| Formula | Space group | Case | Method | Remark | Result |
|---|---|---|---|---|---|
| SrAs2O6 | P-31m | carbon substitutional on oxygen (C_{O}) | HSE06 hybrid DFT | - | trap level E_t − E_v (+/0) 3.11 eV; trap depth E_c − E_t (+/0) 2.49 eV |
| CaIn2S4 (calcium indium sulfide) | Cccm | indium antisite on the calcium site (In_{Ca}) | DD-RSH-CAM | - | trap level E_t − E_v (+/0) 1.87 eV; trap depth E_c − E_t (+/0) 1.72 eV; trap level E_t − E_v (0/-) 1.95 eV; trap depth E_c − E_t (0/-) 1.64 eV |
| m-hafnium oxide | - | fluorine-silicon pair (F_{i}–Si_{Hf}) | HSE06 hybrid DFT | some electrons of Si_Hf–F_i(-3) may be the host's own; Si_Hf–F_i can rearrange into a lower defect | trap level E_t − E_v (-/3-) 5.24 eV; trap depth E_c − E_t (-/3-) 0.45 eV |
| AgIn3P2Se2 | P-4m2 | N on Se's site | HSE06 hybrid DFT | - | trap level E_t − E_v (0/-) 0.53 eV; trap depth E_c − E_t (0/-) 0.41 eV |
| YVO4 | I41/amd | interstitial H | HSE06 hybrid DFT | - | trap level E_t − E_v (+/0) 3.16 eV; trap depth E_c − E_t (+/0) 1.41 eV |
| GaAgSiS4 | I-4 | tin substitutional on gallium (Sn_{Ga}) | r2SCAN with HSE06 band edges | - | trap level E_t − E_v (+/0) 2.08 eV; trap depth E_c − E_t (+/0) 1.48 eV; trap level E_t − E_v (0/-) 2.22 eV; trap depth E_c − E_t (0/-) 1.33 eV |
| alpha-quartz SiO2 | P3221 | C on O's site next to interstitial F | PBE0 | C_O–F_i(+3) can rearrange into a lower defect; C_O–F_i(+3) may not be converged; C_O–F_i can rearrange into a lower defect; the host may rearrange around C_O–F_i(+3) | trap level E_t − E_v (3+/+) 1.53 eV |
| CdZn7Se8 | F-43m | In on Cd's site | r2SCAN with HSE06 band edges | further charges may be stable | trap level E_t − E_v (+/0) 2.19 eV; trap depth E_c − E_t (+/0) 0.02 eV |